Crystal & Symmetry & Theory & Remark & Result \\
\hline
TiPt₆In & Fm3̄m & r2SCAN & - & total magnetic moment per formula unit 0.00 μB \\
MnNi₂Al₃ & P4/mmm & r2SCAN & - & total spin moment 2.91 μB/formula unit \\
corundum-type titanium(III) oxide & R3̄c & PBE & - & net moment per formula unit 0.00 μB \\
Bi2Sb3P3 & P-1 & r2SCAN+rVV10 & - & net magnetic moment 0.00 μB/formula unit \\
Ra₈Hg₄Sn₃Bi & P4/mmm & r2SCAN & - & magnetic moment per formula unit 0.00 μB \\
Fe₂TiV₃(PO₄)₆ & P1 & r2SCAN+U & - & net magnetic moment 13.00 μB/formula unit \\
SrAgBi & Pnma & r2SCAN+rVV10 & - & net moment per formula unit 0.00 μB \\
LaRh3O6 & Cmcm & r2SCAN & - & net magnetic moment 0.00 μB/formula unit \\
Fe₂Ni₂Al & R3̄m & HISS & another spin order may be lower & total spin moment per formula unit 7.46 μB \\
thorium oxysulfide & P4/nmm & r2SCAN+D4 & - & M_tot per f.u. 0.00 Bohr magnetons \\
BaSrO₂ & R3̄m & r2SCAN+rVV10 & - & net moment per formula unit 0.00 μB \\
Rb₃CuF₇ & P4/mbm & r2SCAN & - & M_tot per f.u. 0.12 Bohr magnetons \\
Ti₄Au₆N₃ & P4/mmm & r2SCAN & the magnetic order is undecided & magnetic moment per formula unit 0.00 μB \\
WO₃(N₂O₄) & P4̄2₁m & r2SCAN+rVV10 & - & total magnetic moment 0.00 μB/formula unit \\
Y2Co2RhPb & C2/m & PBEsol & another spin order may be lower & magnetic moment 0.85 μB/formula unit \\
MgPNS₂ & R3̄ & r2SCAN+rVV10 & - & total spin moment per formula unit 0.00 μB \\